compound, space group, case, theory, result
SrLaZn4, Pmmm, -, r²SCAN, energy above hull 23 meV/atom; cohesive energy 2.24 eV/atom; states at Fermi level 0.89 per eV per atom; unenhanced Sommerfeld coefficient 12.54 mJ/(mol K²); density 5.63 g/cm³
In₂BP₃O₁₂, P6₃/m, -, r²SCAN, vibrational entropy (50 K) 23 J/(mol K); vibrational entropy (100 K) 79 J/(mol K); vibrational entropy (200 K) 193 J/(mol K); vibrational entropy (298 K) 292 J/(mol K); vibrational entropy (600 K) 524 J/(mol K); vibrational entropy (1000 K) 729 J/(mol K)
Ag₇ScF₁₂, R-3, -, r²SCAN, isochoric heat capacity (50 K) 180 J/(mol K); isochoric heat capacity (100 K) 318 J/(mol K); isochoric heat capacity (200 K) 426 J/(mol K); isochoric heat capacity (298 K) 462 J/(mol K); isochoric heat capacity (600 K) 488 J/(mol K); isochoric heat capacity (1000 K) 496 J/(mol K)
LaPdAuGe₂, P4/nmm, -, r²SCAN, energy above hull 0.0 meV/atom; cohesive energy 4.63 eV/atom; states at Fermi level 0.36 per eV per atom; unenhanced Sommerfeld coefficient 4.30 mJ/(mol K²); density 9.69 g/cm³; formation energy with spin-orbit coupling -0.797 eV/atom
P₂Te, C2/m, -, r²SCAN+rVV10, energy above hull 95 meV/atom; cohesive energy 3.10 eV/atom; states at Fermi level 0.32 per eV per atom; unenhanced Sommerfeld coefficient 2.25 mJ/(mol K²); density 4.39 g/cm³; formation energy with spin-orbit coupling 0.094 eV/atom
RhCo, P4/mmm, "(101) surface, 10.5 Å film", PBEsol+DMFT, electronic heat capacity coefficient γ 32.84 mJ/(mol K²)
BaPd₃Ge₂, P6/mmm, -, r²SCAN, energy above hull 74 meV/atom; cohesive energy 4.30 eV/atom; states at Fermi level 0.67 per eV per atom; unenhanced Sommerfeld coefficient 9.54 mJ/(mol K²); density 8.40 g/cm³
ErCu₂Ge₂, I4/mmm, -, r²SCAN, vibrational entropy (50 K) 21.5 J/(mol K); vibrational entropy (100 K) 66.0 J/(mol K); vibrational entropy (200 K) 135.5 J/(mol K); vibrational entropy (298 K) 181.5 J/(mol K); vibrational entropy (600 K) 266.0 J/(mol K); vibrational entropy (1000 K) 329.5 J/(mol K)